Simulation summary

Q: What does DFT (r2SCAN) give for H3 Li2 Rh1 (Immm, no. 71) (spin-orbit: if heavy)?
A: The logarithmic moment ω_log of the Eliashberg spectral function at the r2SCAN level, after any spin-orbit correction is 60.5 meV, the clean-limit λL (r2SCAN, SOC-corrected where applicable) is 38 nm, the ξ0 (clean limit, r2SCAN + any SOC correction) is 1367 nm and the r2SCAN λ⟨ω²⟩ with spin-orbit correction where applied is 2988 meV².

Task: estimate the DFT (r2SCAN) result for Al2 C1 Y6 (Fm3̄m, no. 225) (spin-orbit: if heavy).
Answer: logarithmic moment ω_log of the Eliashberg spectral function at the r2SCAN level, after any spin-orbit correction 15.0 meV, clean-limit λL (r2SCAN, SOC-corrected where applicable) 97 nm, ξ0 (clean limit, r2SCAN + any SOC correction) 454 nm and r2SCAN λ⟨ω²⟩ with spin-orbit correction where applied 148 meV²